BiVTi₆ in Amm2 was studied in DFT-r2SCAN, where its Ti 3d projected DOS at the Fermi level (states/eV per Ti atom) equals 0.64, its V 3d projected DOS at the Fermi level (states/eV per V atom) equals 0.55, its Bi 6s projected DOS at the Fermi level (states/eV per Bi atom) equals 0.013 and its Bi 6p projected DOS at the Fermi level (states/eV per Bi atom) equals 0.053.
Within DFT-r2SCAN, Co₂Fe in C2/m (remark: metallic, and in good metals electrons carry most of the heat) is found to have a K/μ of 1.73, a longitudinal sound velocity of 6.41 km s⁻¹, a transverse sound velocity of 3.66 km s⁻¹, an average elastic wave velocity vm of 4.07 km s⁻¹, a Debye characteristic temperature of 541 K and a minimum lattice thermal conductivity κ_min of 1.5 W m-1 K-1.
BaPd3Zn2 in P6/mmm was studied in DFT-r2SCAN, where its formation energy per atom equals -0.66 eV atom⁻¹.
Within DFT-r2SCAN, Y₄BSeS₂ in I4̄m2 is found to have a ρλ along the worst axis of 35.0 ×10⁻¹⁶ Ω m².
Within DFT-r2SCAN, Cu₂TaHfSi₄ in P4mm is found to have a first-neighbor distance r(Cu–Si) of 2.39 Å, a shortest Si–Si distance of 2.55 Å, a first-neighbor distance r(Ta–Si) of 2.67 Å and a first-neighbor distance r(Hf–Si) of 2.69 Å.
Within DFT-PBEsol, BiCu₆SbSe₈ in Amm2 (biaxially strained by +3.6% in the (001) plane) is found to have a V/N of 23.0 A^3/atom.
Within r2SCAN+rVV10, the SiO₂(011̄1) [P3₂21]/BeO(112̄0) [P6₃mc] interface is found to have a minimum distance across the interface d_min of 1.48 Å.
Within r2SCAN+rVV10, PaLiBr₆ in C2/m is found to have an effective density of states at the valence band edge at 300 K of 1.9e+20 cm^-3 and an energy separation between the two highest valence bands of 0.09 eV.